crystal & symmetry & functional & remark & result \\
\hline
Be3Fe2Hf & P6/mmm, hexagonal & DFT-r2SCAN & - & total magnetic moment 0.00 μB per formula unit \\
K3RbCl4 & Pm-3m, cubic & DFT-HSE06 & - & total magnetic moment 0.00 μB per formula unit \\
Rb3Co2H9 & R3m & DFT-r2SCAN & - & net moment per formula unit 0.00 μB \\
beryllium chromate (BeCrO4) & P3121, trigonal & DFT-r2SCAN & - & total spin moment 0.00 μB/formula unit \\
InCoLa6Si & Immm, orthorhombic & DFT-r2SCAN & the magnetic order is undecided & total magnetic moment per formula unit 0.02 μB \\
ZnPt3Ti3Sb2 & P3m1, trigonal & DFT-r2SCAN & - & magnetic moment 0.00 μB/formula unit \\
spinel nickel germanate & - & r²SCAN+U+rVV10 & - & net moment 0.00 μB/formula unit \\
Zr4CaSr23O32 & Cmmm, orthorhombic & r²SCAN0 & - & magnetic moment per formula unit 0.00 μB \\
CaSnS2 & P4/mmm & vdW-DF3-opt2 & - & total magnetic moment 0.00 μB per formula unit \\
In3Ag5 & C2/c, monoclinic & DFT-r2SCAN & - & magnetic moment 0.00 μB per formula unit \\
Al3CoAg2 & P3m1, trigonal & DFT-r2SCAN & another spin order may be lower & net moment 1.45 μB/formula unit \\
Ag8Ti & I4/mmm, tetragonal & DFT-HSE06 & doubtful: the run may have ended in a false, metastable or unconverged electronic or spin state; another spin order may be lower & magnetic moment 2.08 μB per formula unit \\
Ni2MnCl6 & C2/m, monoclinic & vdW-DF-cx & other calculations of this phase find no net moment & net magnetic moment 9.0 μB per formula unit \\
Ag5SiO4 & Pnnm & r²SCANh & - & magnetic moment 0.00 μB per formula unit \\
NiYP & P63/mmc, hexagonal & DFT-r2SCAN & - & net magnetic moment 0.00 μB/formula unit \\
FeAgLaBaO5 & Pmmm, orthorhombic & r²SCAN+U & - & magnetic moment 0.00 μB per formula unit \\
CrBa2SbSO5 & I4mm, tetragonal & WC & another spin order may be lower & magnetic moment 3.0 μB/formula unit \\
Fe3N4 & Fd-3m, cubic & DFT-r2SCAN & another spin order may be lower & total magnetic moment 1.18 μB per formula unit \\
VCdAg2Te4 & I-42m, tetragonal & PBEsol+SOC & another spin order may be lower & magnetic moment 1.02 μB/formula unit \\
Ga4Mn3PdY2 & P-4m2, tetragonal & DFT-r2SCAN & another spin order may be lower & net moment per formula unit 11.45 μB \\
VHfN2 & P4/mmm, tetragonal & DFT-r2SCAN & not the ground state & magnetic moment per formula unit 2.14 μB \\
KCoO2 & P3121 & r²SCAN+U & - & magnetic moment per formula unit 0.00 μB \\
K2BaOs4O12 & R-3 & r²SCAN+rVV10 & - & net magnetic moment 0.00 μB per formula unit \\
ZnPd2Co & P4mm, tetragonal & BLYP & another spin order may be lower & magnetic moment 1.76 μB/formula unit \\
NiBiSe & P213, cubic & DFT-r2SCAN & the magnetic order is undecided & net magnetisation per formula unit 0.13 Bohr magnetons \\
NiCoSrBaO6 & F-43m, cubic & AM05 & another spin order may be lower & magnetic moment 3.60 μB/formula unit \\
BiSrF5 & C2/c, monoclinic & DFT-PBE & - & net magnetic moment 0.00 μB/formula unit \\
Cu3Te2 & P4mm, tetragonal & r²SCAN+rVV10 & - & total magnetic moment 0.00 μB per formula unit \\
S3Cl & P-1 & r²SCAN+D4 & - & total spin moment 0.00 μB/formula unit \\
Tc3H & P63/mmc, hexagonal & DFT-PBEsol & - & total spin moment per formula unit 0.00 μB \\
MoSn3O6 & P6322, hexagonal & r²SCAN+rVV10 & - & net moment 0.00 μB/formula unit \\
OsSrSi3 & I4mm, tetragonal & DFT-r2SCAN & - & total magnetic moment per formula unit 0.00 μB \\